Calculated properties

DFT (r2SCAN) predicts that Sr2Au4Sn3Sb [P-4m2] has a density of states at the Fermi energy of 0.38 per eV per atom.
DFT (r2SCAN) predicts that HfFeB4 [Pbam] has a density of states at the Fermi energy of 0.25 per eV per atom.
DFT (r2SCAN) gives Ca2Rh4Ga3Ge [P-4m2] a density of states at the Fermi energy of 0.38 per eV per atom.
DFT (r2SCAN) gives MnFeAlSi [Pmmm] a density of states at the Fermi energy of 0.32 per eV per atom.
DFT (r2SCAN) gives Y3CAs [Cmcm] a density of states at the Fermi energy of 0.44 per eV per atom.
DFT (r2SCAN) gives Y2PtAu [P21/m] a density of states at the Fermi energy of 0.57 per eV per atom.
r2SCAN+U predicts that NiPtO4 [I41md] has a density of states at the Fermi energy of 0.37 per eV per atom.
DFT (r2SCAN) gives Zr3Au4Ge2 [P-62m] a density of states at the Fermi energy of 0.41 per eV per atom.
DFT (r2SCAN) predicts that Rh2CuZn8 [Immm] has a density of states at the Fermi energy of 0.31 per eV per atom.
DFT (r2SCAN) gives CsPdHg3 [Pm-3m] a density of states at the Fermi energy of 0.36 per eV per atom.
DFT (r2SCAN) gives NiIr2Ga3 [P-3m1] a density of states at the Fermi energy of 0.25 per eV per atom.
DFT (r2SCAN) gives TaFeSi [Cmcm] a density of states at the Fermi energy of 0.46 per eV per atom.